Ag2HgS3SiTe in Cm | r²SCAN + spin-orbit coupling (remark: The undoped crystal's own electrons and holes change the coefficient by 10 μV/K or more up to 10¹⁸ per cm³ at 600 K and up to 10¹⁹ at 900 K, and the second set's often at heavier doping and lower temperature too. Those values, of which some even have their sign reversed, hang on the gap, and on giving electrons and holes the same relaxation time. r2SCAN usually makes a gap too narrow. HSE06 gives these bands a gap of 1.09 eV) | undoped Seebeck coefficient along the third-best conducting direction at 300 K -602 uV/K | undoped Seebeck coefficient along the third-best conducting direction at 600 K -317 uV/K | undoped Seebeck coefficient along the third-best conducting direction at 900 K -222 uV/K
AgSe2Tb in I41md | hybrid DFT (HSE06) | intrinsic thermopower at 900 K -121 uV/K
In3LaTe6Y2 in C2/m | r²SCAN + spin-orbit coupling (remark: The undoped crystal's own electrons and holes change the coefficient by 10 μV/K or more up to 10¹⁸ per cm³ at 300 K, up to 10¹⁹ at 600 K and up to 10¹⁹ at 900 K, and the second set's often at heavier doping and lower temperature too. Those values hang on the gap, and on giving electrons and holes the same relaxation time. r2SCAN usually makes a gap too narrow. HSE06 gives these bands a gap of 0.28 eV) | intrinsic thermopower at 300 K 121 uV/K | intrinsic thermopower at 600 K 62 uV/K | intrinsic thermopower at 900 K 51 uV/K
Ag6CrO8Si in I41/amd | HSE06 + spin-orbit coupling | undoped thermopower at 600 K with ∇T along a -297 uV/K | undoped thermopower at 900 K with ∇T along a -253 uV/K | intrinsic S_cc(600 K) -271 uV/K | intrinsic S_cc(900 K) -217 uV/K